## Cd3SeS2 (Fdd2, no. 43), indium incorporated on the cadmium sublattice, 16b site (0.01, 0.08, 0.5), under growth conditions most favorable to the defect
r2SCAN+rVV10 with HSE06 band edges results
formation energy with Fermi level in mid gap: -0.55 eV

## GaCrWO6 (P42nm, no. 102)
r2SCAN+U results
calculated band gap: 2.07 eV

## Ga2AlN3 (I-4m2), +1.6% uniaxial strain along [110]
DFT (r2SCAN) results
lowest optical phonon at the zone centre (negative if imaginary): 179.4 cm⁻¹
mean lattice thermal conductivity at 300 K: 119.6 W/(m K)
lattice thermal conductivity across the c axis at 300 K: 138.0 W/(m K)
mean lattice thermal conductivity at 300 K with a single isotope of each element: 131.0 W/(m K)

## ordered CaGe2As0.5P1.5 (Pm, no. 6)
r2SCAN+rVV10 results
volume: 20.9 Å³/atom

## Ca2Ni2Al (Immm, no. 71)
DFT (r2SCAN) results
remark: metallic, and in good metals electrons carry most of the heat
bulk over shear modulus: 1.82
longitudinal sound speed: 5.06 km/s
transverse sound speed: 2.85 km/s
mean sound speed: 3.17 km/s
Debye temperature: 349 K
minimum lattice thermal conductivity: 0.82 W/(m K)

## K2MnU2Se6 (C2/m)
r2SCAN+rVV10 results
volume: 30.2 Å³/atom

## Co4AuAl5 (P4/mmm, no. 123)
DFT (r2SCAN) results
calculated band gap with spin-orbit coupling: 0.00 eV

## Na3Y2MnO6 (C2/m, no. 12)
r2SCAN+U results
electron mass (along [101]): 3.6 m_e
electron mass (along b): 4.6 m_e
electron mass (along [10−1]): 5.2 m_e

## YSi (Cmcm, no. 63)
DFT (r2SCAN) results
bulk modulus: 89 GPa

## Rb2PdTe2 (Immm, no. 71)
DFT (r2SCAN) results
lattice constant a: 4.053 Å
lattice constant b: 8.169 Å
lattice constant c: 10.75 Å
density: 4.969 g/cm³
mean distance to the nearest neighbour: 3.074 Å
mean distance from Rb to its 17 nearest neighbours: 4.142 Å

## MnGa2AlS6 (C2/c, no. 15)
DFT (r2SCAN) results
rms displacement at 298 K (Al, a): 0.094 Å
rms displacement at 298 K (Al, b): 0.087 Å
rms displacement at 298 K (Al, c): 0.091 Å
rms displacement at 298 K (S, a): 0.106 Å
rms displacement at 298 K (S, b): 0.092 Å
rms displacement at 298 K (S, c): 0.087 Å

## NbAu2–c-BN(001) interface
r2SCAN with HSE06 band edges results
remark: this method failed its lab check
electron barrier: 2.90 eV
hole barrier: 2.88 eV